ordered Cs0.75Rb0.25F in Cmmm by PET-MAD-S 1.6 (machine-learned potential) => conventional cell volume (16 atoms) 415.9 Å³
LaRh2Ge2 in P4/nmm by r2SCAN meta-GGA => conventional cell volume (10 atoms) 186.1 Å³